r²SCAN with HSE06 band edges run on wurtzite ZnO (P63mc), Ti on Zn's site (remark: further charges may be stable) finished: double donor level (2+/+) above E_v = 2.40 eV, double donor level (2+/+) below E_c = 0.13 eV, donor ionization energy (+/0) = 0.03 eV